r2SCAN gives the Nb3In/AlN(000-1) interface an interfacial energy of 1.96 J/m². r2SCAN gives ScPt5Zn4 [P4/mmm] a mean Bader atomic volume of scandium of 9.7 Å3, a mean Bader atomic volume of platinum of 19.4 Å3 and a mean Bader atomic volume of zinc of 10.2 Å3. r2SCAN predicts that PaCmO4 [R-3m] has an E_above_hull of 0.0 meV per atom, a cohesive energy of 7.47 eV atom⁻¹, a crystallographic density Dx of 11.01 g/cm³, a net magnetic moment of 0.00 μB per formula unit and a formation enthalpy with spin-orbit coupling of -3.882 eV atom⁻¹. r²SCAN + spin-orbit coupling gives Ba3(BO3)As [P63/mmc] an a-axis electrical conductivity per relaxation time σ/τ of the undoped material at 900 K of 7.9e-05 ×10¹⁸ per Ω m s and an undoped conductivity σ along lattice vector c divided by scattering time τ at 900 K of 0.00047 ×10¹⁸ per Ω m s.